DFT results

When W3Mo2Ge2Si8 (No. 12) is calculated with PET-OMAD-S (machine-learned potential), the unit cell volume is 409.3 Å³ and the number of atoms in the cell is 30.
When NiAs-type PtSn is calculated with BLYP, the unit cell volume is 90.07 Å³ and the number of formula units Z is 2.
When SrCu (No. 139) is calculated with DFT-r2SCAN, the unit cell volume is 523.0 Å³, the number of formula units Z is 8 and the volume per atom is 32.69 Å³.
We ran r2SCAN+U on BiCuO2 (R-3m) and found that its unit cell volume (hexagonal axes) is 206.6 Å³, its number of formula units Z is 3 and its volume per atom is 17.22 Å³.
When CaCd2As2 (No. 164) is calculated with DFT-r2SCAN, the unit cell volume is 120.9 Å³ and the number of formula units Z is 1.
We ran DFT-PBE on ordered Hf0.2Zr0.8Se2 (No. 166) and found that its unit cell volume (hexagonal axes, 45 atoms) is 1067 Å³.
When V2Pd3 (No. 139) is calculated with DFT-r2SCAN, the unit cell volume (10 atoms) is 141.3 Å³.
We ran DFT-r2SCAN on Cu4ZnSn (F-43m) and found that its unit cell volume is 329.5 Å³ and its number of formula units Z is 4.
When Te2As2Se (No. 12) is calculated with rVV10, the unit cell volume (Z = 2) is 278.9 Å³.
We ran rMS-RPBEl on Ta6ON5 (No. 139) and found that its unit cell volume (Z = 2) is 303.3 Å³ and its volume per atom is 12.64 Å³.
When HgZnSTe (No. 160) is calculated with DFT-PBE, the unit cell volume (hexagonal axes) is 673.3 Å³ and the number of formula units Z is 6.
We ran DFT-PBEsol on InF3 (No. 167) (remark: doubtful) and found that its unit cell volume (hexagonal axes) is 360.4 Å³ and its number of atoms in the cell is 24.
We ran PET-OMat-S (machine-learned potential) on Ni3Ag2AuIn6 (No. 148) and found that its unit cell volume (hexagonal axes, 36 atoms) is 742.4 Å³.
When Hf2RhNi (No. 123) is calculated with MS-PBEl, the unit cell volume is 65.46 Å³ and the number of formula units Z is 1.
When Nb2O5 (No. 139) is calculated with DFT-PBE, the unit cell volume (Z = 2) is 267.6 Å³.
We ran PET-OMat-S (machine-learned potential) on Ru2PtNiAl4 (P4/mmm) and found that its unit cell volume (8 atoms) is 107.4 Å³.
We ran DFT-r2SCAN on YNi4Zn2 (No. 136) and found that its unit cell volume is 192.5 Å³ and its number of formula units Z is 2.
We ran r2SCAN+rVV10 on Ir and found that its unit cell volume (4 atoms) is 56.32 Å³.
We ran DFT-r2SCAN on KSbO(OH)4 (No. 2) and found that its unit cell volume (22 atoms) is 234.7 Å³.
We ran GFN1-xTB (tight binding) on Ga6N5P (Cm) and found that its unit cell volume (Z = 2) is 349.6 Å³ and its volume per atom is 14.57 Å³.
When ScOs2 (No. 194) is calculated with DFT-r2SCAN, the unit cell volume is 198.1 Å³, the number of formula units Z is 4 and the volume per atom is 16.51 Å³.
We ran DFT (LDA) on CdS (No. 160) and found that its unit cell volume (hexagonal axes) is 722.3 Å³ and its number of formula units Z is 15.
We ran DFT (LDA) on tetragonal BiOI and found that its unit cell volume (Z = 2) is 139.7 Å³.
We ran HISS on CaCrOS (No. 36) and found that its unit cell volume is 290.8 Å³, its number of atoms in the cell is 16 and its volume per atom is 18.18 Å³.
When C11H9N5O6 (No. 2) is calculated with r2SCAN+rVV10, the unit cell volume (Z = 2) is 593.3 Å³.
When cubic Laves phase ZrFe2 is calculated with DFT-PBEsol, the unit cell volume is 331.5 Å³ and the number of formula units Z is 8.
We ran PET-OMAD-S (machine-learned potential) on Li2O (No. 224) and found that its unit cell volume is 71.04 Å³, its number of atoms in the cell is 6 and its volume per atom is 11.84 Å³.
When BaHfP2 (No. 12) is calculated with optPBE-vdW, the unit cell volume (Z = 2) is 198.2 Å³ and the volume per atom is 24.77 Å³.
We ran HISS on V6Pd2CuAu (No. 38) and found that its unit cell volume (Z = 2) is 272.4 Å³ and its volume per atom is 13.62 Å³.
When RbSnCl2I (P21/m) is calculated with DFT-PBEsol, the unit cell volume (Z = 2) is 354.6 Å³.
When KCd2Ge2As3 (No. 166) is calculated with MACE-MPA-0 (machine-learned potential), the unit cell volume (hexagonal axes, 24 atoms) is 660.7 Å³ and the volume per atom is 27.53 Å³.
We ran r2SCAN+U on FeNbF6 (No. 2) and found that its unit cell volume (Z = 1) is 114.1 Å³.